First-principles data

* RuAu3 in P-6m2: DFT-LDA (remark: another spin order may be lower) magnetic moment 0.67 μB per formula unit
* Ir2CoAl in P3m1: MS0 (remark: another spin order may be lower) total magnetic moment 1.71 μB per formula unit
* ScBi2FeO6 in R3: r²SCAN (remark: another spin order may be lower) magnetic moment per formula unit 4.99 μB
* tetragonal Sc<sub>8</sub>C<sub>5</sub>H<sub>3</sub> in P-4m2: GGA-PBEsol total magnetic moment 0.00 μB per formula unit
* orthorhombic W<sub>2</sub>CuGaAl<sub>4</sub> in Pmm2: r²SCAN total spin moment 0.00 μB/formula unit
* FeNi5 in Pmmm: WC (remark: another spin order may be lower) net moment 5.67 μB/formula unit
* K2TcO2F4 in C2/m: r²SCAN net moment 0.00 μB/formula unit
* cubic perovskite BaRuO3 in Pm-3m: HSE magnetic moment 2.00 μB/formula unit
* trigonal Mg<sub>3</sub>Cl<sub>5</sub>F in P31m: r2SCAN+rVV10 total spin moment 0.00 μB/formula unit
* VPtTe4 in P2/m: GGA-PBE (remark: other calculations of this phase find no net moment) magnetic moment per formula unit 1.63 μB
* OsTe2 in Pnnm: r²SCAN total spin moment per formula unit 0.00 μB
* orthorhombic Ba<sub>2</sub>Mn<sub>3</sub>As<sub>4</sub> in Ibam: r²SCAN magnetic moment per formula unit 0.00 μB